Simulation summary

DFT-HSE06 predicts that RbMgInO3 (space group Cmcm) has a calculated VBM–CBM gap of 3.58 eV.
DFT-r2SCAN gives Y2Co14B (yttrium cobalt boride) (space group P4_2/mnm) an E_form of -0.12 eV/atom.
DFT-r2SCAN gives NbK3O3S (space group P2_1/m) a me* along b of 0.54 mₑ, an effective mass of electrons at an angle of 2° to the crystallographic a axis of 0.62 mₑ and an effective electron mass at 2° to the ab-plane normal of 0.71 mₑ.
EAM (force field) predicts that MoWAl10 intermetallic (space group P312) (1 + 1 superlattice) has a θD from the mean sound velocity of 279.9 K.
DFT-r2SCAN gives In3Sn4Bi (space group Pmn21) a ħω_p of 5.13 eV, a vF,rms of 8.17 ×10⁵ m/s, a λ × ρ0 of 16.3 ×10⁻¹⁶ Ω m², a lowest plasma frequency ωp of 4.82 eV, a plasma frequency along the direction where it is highest of 5.63 eV and a ρλ product along the best axis of 13.5 ×10⁻¹⁶ Ω m².
r²SCAN+rVV10 predicts that LiGa3As2Se2 (space group P-4m2) has a volume of 22.7 Å³ per atom.
DFT-r2SCAN gives Pb2CaAs2O6 (space group C2/m) an electron occupation of the 6s subshell per lead atom of 1.8, a centroid of the occupied Pb 6s PDOS (E_VBM = 0) of -6.59 eV, an electron occupation of the 6p subshell per lead atom of 1.1, a centroid of the occupied Pb 6p PDOS (E_VBM = 0) of -3.77 eV, an electron occupation of the 4s subshell per arsenic atom of 1.2 and a centroid of the occupied As 4s PDOS (E_VBM = 0) of -7.75 eV.
r²SCAN with HSE06 band edges predicts that the point defect Ti_i in PbTi2O6 (lead titanium oxide) (space group C2/m) (in equilibrium with the phases into which the crystal would decompose) (remark: further charges may be stable) has a charge-state +4 formation energy (EF at the VB maximum) of -4.84 eV and a charge-state 0 formation energy (EF at the VB maximum) of 3.77 eV.
DFT-HSE06 predicts that Ti3VMoC5 (space group Cm) has a calculated VBM–CBM gap of 0.00 eV.
PBEsol0 gives the point defect Nb_Sr in strontium dialuminate (space group C2/c) (1 in 4) a calculated max. energy gap near EF of 3.530 eV, a calculated E_LUMO − E_HOMO of 2.670 eV, a total magnetization of the cell of 3 μB and a largest single-site spin moment (m_max) of 1.739 μB. In experiments on SrAl4O7 (C2/c), the optical gap is 5.11 eV (powder, doped with 15% Dy3+, combustion synthesis, UV absorption).
DFT-r2SCAN gives TbMn6Ge6 (terbium manganese germanide) (space group P6/mmm) a compression modulus of 133 GPa.
rev-vdW-DF2 gives L12 Pt3Sn (space group Pm-3m) a lowest optical phonon frequency at Γ (imaginary shown as negative) of 82.21 1/cm.
HSE06 with spin–orbit coupling predicts that electron carriers in CdSnF6 (cadmium tin fluoride) (space group R-3) has a maximum S²σ/τ at 300 K of 3.0 ×10¹⁰ W/(m K² s), a maximum S²σ/τ at 600 K of 8.5 ×10¹⁰ W/(m K² s) and a maximum S²σ/τ at 900 K of 15 ×10¹⁰ W/(m K² s).
r²SCAN+rVV10 with HSE06 band edges predicts that Te on Sb's site in SbAsSe3 (space group Pnma) has a transition level (+1/−1) above Ev of 0.64 eV and a transition level (+1/−1) below Ec of 0.30 eV.
DFT-r2SCAN gives CsNF6 (space group R-3m) a distance to the convex hull of 235 meV per atom, a cohesive energy of the solid of 2.16 eV/atom and a mass density of 3.38 g/cc.
r²SCAN+DMFT at 600 K with a fixed double counting gives NiCoS4 (space group P21/c) (double counting: fixed, bands: r2scan, kelvin: 600) a minimum of the magnetic-ion character at the VBM and at the CBM (DMFT, 0 if gapless or if the gap is set by a wide band) of 0.00 %.
DFT-r2SCAN gives Ti3NiAl3Si2 (titanium nickel aluminum silicide) (space group P-62m) a volume-normalised absorption cross-section of a small spherical particle in water over 400–700 nm of 12 μm²/μm³ and a volume-normalised absorption cross-section of a small spherical particle in water over 700–1350 nm of 4.8 μm²/μm³.
DD-RSH-CAM predicts that N on B's site in Ca3BN3 (space group P4/mmm) (remark: further charges may be stable) has an acceptor level (0/−1) above Ev of 1.64 eV and an acceptor level (0/−1) below Ec of 0.12 eV.
DFT-r2SCAN gives Y4RhZn2Al (space group R-3m) a Vzz(Al) of -0.75 ×10²¹ V/m², an asymmetry parameter η of the Al EFG tensor of 0.00, a magnitude of CQ(Al) of 2.64 MHz and a highest nuclear quadrupole resonance frequency of aluminum of 0.793 MHz.
DFT-r2SCAN predicts that K2MoO6Se (space group P2_1/c) has a hole Fröhlich coupling constant of 11.4 and a mean LO phonon frequency ωLO of 36 meV.
DFT-r2SCAN gives melilite-type V2ZnNa2O7 a distance to the convex hull of 12 meV per atom, a cohesive energy of the solid of 5.08 eV/atom and a mass density of 3.14 g/cc.
r²SCAN with HSE06 band edges predicts that the point defect V_P in SnBeAsP (space group I2_12_12_1) has a PL FWHM (300 K, hole capture, initial charge -1) of 0.25 eV.
r²SCAN+rVV10 gives Al0.57Si0.43O1.71 glass (remark: a learned potential made the glass; this method failed its lab check; its conductivities tend to be low) an Allen–Feldman thermal conductivity κAF at 300 K of 1.09 W/m-K and a 300 K thermal diffusivity of 0.528 mm²/s.
DFT-HSE06 gives a (11-20)-oriented surface of trigonal tellurium (Te-terminated, with 2 Te beneath, from the bulk band edges) a surface electron affinity χ of 4.41 eV. In experiments on Te (P3121), the surface electron affinity is 4.6 eV.